Simulation summary

According to r2SCAN meta-GGA, BaAlSi (barium aluminum silicide) (P6_3/mmc) has a V/N of 27.9 Å³ per atom. According to r2SCAN meta-GGA, ZnO (P63mc) has a V/N of 11.8 Å³ per atom. At the GGA-PBEsol level, BaAg2ZnSi (Imm2) shows a V/N of 21.8 Å³ per atom. At the r2SCANh level, Bi7Ga16AsS32 (I4) shows a V/N of 24.6 Å³ per atom. According to r2SCAN meta-GGA, V2NiCuSi2 (vanadium nickel copper silicide) (Pmn2_1) has a V/N of 12.4 Å³ per atom. According to MACE-MPA-0 (machine-learned potential), SrCu3O4 (Cmmm) has a V/N of 13.8 Å³ per atom. According to GGA-PBEsol, Hf2MoPd (Fm-3m) has a V/N of 17.4 Å³ per atom. According to r2SCAN meta-GGA, YVSe4 (yttrium vanadium selenide) (I4_1/amd) has a V/N of 27.8 Å³ per atom. According to GGA-PBEsol, Ti4InN2S (P-6m2) has a V/N of 12.9 Å³ per atom. According to r2SCAN meta-GGA, LuHfPt2SnBi (P-4m2) has a V/N of 22.7 Å³ per atom. At the TPSS level, Bi2AsSeCl (I-4m2) (at 2 GPa) shows a V/N of 26.8 Å³ per atom. At the r2SCAN+rVV10 level, Y3GeTaCl5 (P2_1/m) shows a V/N of 24.9 Å³ per atom. At the r2SCAN meta-GGA level, the Fe-Ni compound Fe4Ni3 (P-1) shows a V/N of 11.3 Å³ per atom. At the GGA-PBEsol level, MgZnTe2 (magnesium zinc telluride) (P-31m) shows a V/N of 24.4 Å³ per atom. At the r2SCAN+rVV10 level, LiCaAs (P63/mmc) shows a V/N of 20.4 Å³ per atom. At the r2SCAN meta-GGA level, the Ni-Pt-Zn-Al compound NiPtZnAl (P4mm) shows a V/N of 13.0 Å³ per atom. According to rVV10, TiClI3 (P63mc) (at 1.5 GPa) has a V/N of 35.8 Å³ per atom. At the r2SCAN meta-GGA level, the Y-Sc-Ga compound YSc5Ga6 (Immm) shows a V/N of 19.3 Å³ per atom. According to DFT-LDA, the Hf-Ti-Ta-Sn compound HfTiTaSn (P4mm) has a V/N of 18.4 Å³ per atom. At the r2SCAN meta-GGA level, Y2Ni3CuGe4 (yttrium nickel copper germanide) (P-4m2) shows a V/N of 15.9 Å³ per atom. According to r2SCAN+rVV10, KAgCdS2 (potassium silver cadmium sulfide) (P2/c) has a V/N of 25.5 Å³ per atom. According to r2SCAN meta-GGA, the Cr-Pd-Ag compound CrPd4Ag (Pmmm) has a V/N of 15.2 Å³ per atom. At the HSE06 hybrid DFT level, the Eu-Cu-Al compound EuCu2Al (R-3m) shows a V/N of 21.1 Å³ per atom. According to vdW-DF2, MgCdPbZnSe4 (I-4) (-1% uniaxial strain along [110]) has a V/N of 31.7 Å³ per atom.